MS0 predicts that Bi4Sc2Ba3 (C2/m) (remark: doubtful: it includes the strain energy of another functional's geometry) has a formation energy per atom of -0.9 eV/atom.